Calculated properties

1. Sc0.6Ti0.4O1.24N0.31 on top of GaN: r²SCAN with hybrid band edges (remark: a learned potential made the glass; this method failed a lab check: barrier for electrons) conduction-edge offset (Sc0.6Ti0.4O1.24N0.31 relative to GaN) 0.735 eV